Simulation summary

r2SCAN gives interstitial H (H_i) in Al2LuGdO6 (space group Pmn21) a change of the cell's net moment with one H atom added of -1 μB.